Calculated properties

[HSE06 + spin-orbit coupling] PtK2C2 [No. 164], holes: max. power factor/τ (T = 300 K) = 69 ×10¹⁰ W/(m K² s), max. power factor/τ (T = 600 K) = 100 ×10¹⁰ W/(m K² s), max. power factor/τ (T = 900 K) = 120 ×10¹⁰ W/(m K² s)
[r²SCAN + spin-orbit coupling] TiSnS3 [Pnma], holes (remark: The undoped crystal's own electrons and holes change the coefficient by 10 μV/K or more up to 10¹⁹ per cm³ at 600 K and up to 10²⁰ at 900 K, and the second set's often at heavier doping and lower temperature too. Those values hang on the gap, and on giving electrons and holes the same relaxation time. r2SCAN usually makes a gap too narrow. HSE06 gives these bands a gap of 0.82 eV): max. power factor/τ (T = 300 K) = 5.8 ×10¹⁰ W/(m K² s), max. power factor/τ (T = 600 K) = 12 ×10¹⁰ W/(m K² s), max. power factor/τ (T = 900 K) = 17 ×10¹⁰ W/(m K² s)
[HSE06 + spin-orbit coupling] Zn2HgMgSe4 [No. 121], holes: max. power factor/τ (T = 300 K) = 7.6 ×10¹⁰ W/(m K² s), max. power factor/τ (T = 600 K) = 27 ×10¹⁰ W/(m K² s), max. power factor/τ (T = 900 K) = 50 ×10¹⁰ W/(m K² s)
[r²SCAN + spin-orbit coupling] CsMgF3 [Pm-3m], holes: max. power factor/τ (T = 300 K) = 24 ×10¹⁰ W/(m K² s), max. power factor/τ (T = 600 K) = 47 ×10¹⁰ W/(m K² s), max. power factor/τ (T = 900 K) = 54 ×10¹⁰ W/(m K² s)
[r²SCAN + spin-orbit coupling] BiCa4AsO [No. 107], CB electrons: peak τ-scaled power factor σS²/τ at room temperature under the constraint abs(S) ≥ 100 μV K⁻¹ = 2.9 ×10¹⁰ W/(m K² s), peak τ-scaled power factor σS²/τ at 600 K under the constraint abs(S) ≥ 100 μV K⁻¹ = 8.4 ×10¹⁰ W/(m K² s), peak τ-scaled power factor σS²/τ at 900 K under the constraint abs(S) ≥ 100 μV K⁻¹ = 21 ×10¹⁰ W/(m K² s)
[r²SCAN + spin-orbit coupling] SnZnP14 [No. 62], CB electrons: max. power factor/τ (T = 300 K) = 15 ×10¹⁰ W/(m K² s), max. power factor/τ (T = 600 K) = 29 ×10¹⁰ W/(m K² s), max. power factor/τ (T = 900 K) = 43 ×10¹⁰ W/(m K² s)
[r²SCAN + spin-orbit coupling] Zr2LaF11 [No. 72], CB electrons: max. power factor/τ (T = 300 K) = 11 ×10¹⁰ W/(m K² s), max. power factor/τ (T = 600 K) = 16 ×10¹⁰ W/(m K² s), max. power factor/τ (T = 900 K) = 16 ×10¹⁰ W/(m K² s)
[HSE06 + spin-orbit coupling] LiMgAs [F-43m], electrons: max. power factor/τ (T = 300 K) = 7.3 ×10¹⁰ W/(m K² s), max. power factor/τ (T = 600 K) = 20 ×10¹⁰ W/(m K² s), max. power factor/τ (T = 900 K) = 36 ×10¹⁰ W/(m K² s)
[HSE06 + spin-orbit coupling] Cs2HgO2 [I4/mmm], electrons: max. power factor/τ (T = 300 K) = 22 ×10¹⁰ W/(m K² s), max. power factor/τ (T = 600 K) = 54 ×10¹⁰ W/(m K² s), max. power factor/τ (T = 900 K) = 73 ×10¹⁰ W/(m K² s)
[HSE06 + spin-orbit coupling] BaSrGe [Pnma], electrons: peak τ-scaled power factor σS²/τ at 600 K under the constraint abs(S) ≥ 100 μV K⁻¹ = 6.1 ×10¹⁰ W/(m K² s), peak τ-scaled power factor σS²/τ at 900 K under the constraint abs(S) ≥ 100 μV K⁻¹ = 12 ×10¹⁰ W/(m K² s)
[r²SCAN + spin-orbit coupling] CuBiSCl2 [No. 63], holes (remark: The undoped crystal's own electrons and holes change the coefficient by 10 μV/K or more up to 10¹⁹ per cm³ at 600 K and up to 10²⁰ at 900 K, and the second set's often at heavier doping and lower temperature too. Those values, of which some even have their sign reversed, hang on the gap, and on giving electrons and holes the same relaxation time. r2SCAN usually makes a gap too narrow. HSE06 gives these bands a gap of 1.26 eV): max. power factor/τ (T = 300 K) = 17 ×10¹⁰ W/(m K² s), max. power factor/τ (T = 600 K) = 31 ×10¹⁰ W/(m K² s), max. power factor/τ (T = 900 K) = 37 ×10¹⁰ W/(m K² s)
[r²SCAN + spin-orbit coupling] theta-tantalum mononitride, holes (remark: The undoped crystal's own electrons and holes change the coefficient by 10 μV/K or more up to 10¹⁹ per cm³ at 300 K, up to 10²⁰ at 600 K and up to 10²⁰ at 900 K, and the second set's often at heavier doping and lower temperature too. Those values hang on the overlap, and on giving electrons and holes the same relaxation time. r2SCAN can close a real gap. HSE06 gives these bands no gap): max. power factor/τ (T = 300 K) = 3.6 ×10¹⁰ W/(m K² s), max. power factor/τ (T = 600 K) = 15 ×10¹⁰ W/(m K² s), max. power factor/τ (T = 900 K) = 36 ×10¹⁰ W/(m K² s)